First-principles data

According to r2SCAN, Pd8In(211) (I4/mmm, tetragonal) has a surface energy per unit area of 1.65 J m-2.
At the r²SCAN+rVV10 level, C5HBrClN3S (P21/c, monoclinic) shows an electron effective mass along the a axis of 3.7 mₑ, an electron effective mass along b of 13 mₑ and a conduction-band effective mass along c of 14 mₑ.
According to r²SCAN+U, SrYNiO4 (I4mm, tetragonal) has a hyperbolic bandwidth of 0.22 eV and a ⟨ε2^inter⟩ (800–2500 nm) of 4.2.
At the r2SCAN level, SrZr2N3 (Immm) (remark: metallic, and in good metals electrons carry most of the heat) shows a Pugh ratio (K/G) of 1.97, a longitudinal acoustic velocity of 6.68 km/s, a shear wave velocity of 3.67 km/s, an average sound velocity of 4.09 km/s, a Debye characteristic temperature of 493 K and a minimum lattice thermal conductivity κ_min of 1.3 W m⁻¹ K⁻¹.